DFT results

Ti2Nb2WRu3 (P4/mmm) by r²SCAN → density ρ 10.30 g/cm^3, average nearest-neighbour interatomic distance 2.699 Å